Calculated properties

YPd6Sb4 (#187) was studied in r2SCAN, where its energy above hull equals 83 meV/atom, its cohesive energy equals 4.11 eV/atom, its states at Fermi level equals 0.36 per eV per atom, its unenhanced Sommerfeld coefficient equals 9.2 mJ/(mol K²), its density equals 9.42 g/cm³ and its formation energy with spin-orbit coupling equals -0.571 eV/atom.
Within r2SCAN+rVV10, Ca6PdSb2 (#189) is found to have an energy above hull of 51 meV/atom, a cohesive energy of 3.43 eV/atom, a states at Fermi level of 0.47 per eV per atom, an unenhanced Sommerfeld coefficient of 9.90 mJ/(mol K²), a density of 3.67 g/cm³ and a formation energy with spin-orbit coupling of -0.835 eV/atom.
Within r2SCAN, Y2Ga (#59) is found to have an energy above hull of 73 meV/atom, a cohesive energy of 4.16 eV/atom, a states at Fermi level of 0.53 per eV per atom, an unenhanced Sommerfeld coefficient of 3.72 mJ/(mol K²) and a density of 5.36 g/cm³.
Mn4Ni5 (#87) was studied in PBEsol+DMFT, where its electronic heat capacity coefficient γ equals 91.44 mJ/(mol K²).